Formula; Space group; Functional; Bulk modulus [GPa]
FeRu2B; P63/mmc; r²SCAN; 254
CdZn₂Te₃; Cmc2₁; SevenNet-0+D3(BJ) (machine-learned potential); 45